With DFT-r2SCAN, we obtain for CaZn2Ga6 in P4/mmm a resistivity–mean free path product along the worst axis of 16.6 ×10⁻¹⁶ Ω m².
Calculations on BaSr2Ag2 in P4/mbm with DFT-r2SCAN yield a resistivity–mean free path product along the worst axis of 46.3 ×10⁻¹⁶ Ω m².
Calculations on Mn4AlGe in Pmc21 with DFT-r2SCAN yield a resistivity–mean free path product along the worst axis of 30.8 ×10⁻¹⁶ Ω m².
With DFT-r2SCAN, we obtain for NiPt2 in C2/m a resistivity–mean free path product along the worst axis of 22.6 ×10⁻¹⁶ Ω m².
With DFT-r2SCAN, we obtain for LaZrNi2P2 in P-3m1 a resistivity–mean free path product along the worst axis of 23.4 ×10⁻¹⁶ Ω m².
Calculations on SrCoZn in Imma with DFT-r2SCAN yield a resistivity–mean free path product along the worst axis of 32.5 ×10⁻¹⁶ Ω m² and a transport spin polarization Pt of 51 %.
With DFT-r2SCAN, we obtain for La2PdPt4Ge3 in P-4m2 a resistivity–mean free path product along the worst axis of 37.4 ×10⁻¹⁶ Ω m².
Calculations on La4GeSb2Te in P2/m with r²SCAN+rVV10 yield a resistivity–mean free path product along the worst axis of 126 ×10⁻¹⁶ Ω m².
With DFT-r2SCAN, we obtain for TaRhAuZn in P4mm a resistivity–mean free path product along the worst axis of 19.4 ×10⁻¹⁶ Ω m².
Calculations on HfGa in Pbcm with DFT-r2SCAN yield a resistivity–mean free path product along the worst axis of 85.3 ×10⁻¹⁶ Ω m².
Calculations on ScHf in Pmmn with DFT-r2SCAN yield a resistivity–mean free path product along the worst axis of 16.8 ×10⁻¹⁶ Ω m².
Calculations on Ta3MoMn8 in P3m1 with DFT-r2SCAN yield a resistivity–mean free path product along the worst axis of 37.2 ×10⁻¹⁶ Ω m².
With DFT-r2SCAN, we obtain for Mg8RuIn2 in Immm a resistivity–mean free path product along the worst axis of 21.5 ×10⁻¹⁶ Ω m².
Calculations on ScNb2Si2 in P4/mbm with DFT-r2SCAN yield a resistivity–mean free path product along the worst axis of 61.5 ×10⁻¹⁶ Ω m².
Calculations on CaNiCuGe2 in I-4m2 with DFT-r2SCAN yield a resistivity–mean free path product along the worst axis of 10.7 ×10⁻¹⁶ Ω m².
Calculations on NiTi6N4 in Cmcm with DFT-r2SCAN yield a resistivity–mean free path product along the worst axis of 25.4 ×10⁻¹⁶ Ω m².
With DFT-r2SCAN, we obtain for Y2RhCu3 in Fmmm a resistivity–mean free path product along the worst axis of 19.2 ×10⁻¹⁶ Ω m².
Calculations on Ti4W2Ge5 in Ibam with DFT-r2SCAN yield a resistivity–mean free path product along the worst axis of 37.8 ×10⁻¹⁶ Ω m².
Calculations on SrAl in P63/mmc with r²SCAN+rVV10 yield a resistivity–mean free path product along the worst axis of 90.0 ×10⁻¹⁶ Ω m².
With DFT-r2SCAN, we obtain for ZrAgB in P-3m1 a resistivity–mean free path product along the worst axis of 38.0 ×10⁻¹⁶ Ω m².
With DFT-r2SCAN, we obtain for Ba5AgAu in P21/m a resistivity–mean free path product along the worst axis of 62.4 ×10⁻¹⁶ Ω m² and a transport spin polarization Pt of 3 %.
Calculations on CaAg2Al2 in P4/nmm with DFT-r2SCAN yield a resistivity–mean free path product along the worst axis of 20.5 ×10⁻¹⁶ Ω m².
Calculations on CaAg7Zn5 in Imm2 with DFT-r2SCAN yield a resistivity–mean free path product along the worst axis of 12.9 ×10⁻¹⁶ Ω m².
Calculations on CaPt2Zn3 in P6/mmm with DFT-r2SCAN yield a resistivity–mean free path product along the worst axis of 16.8 ×10⁻¹⁶ Ω m².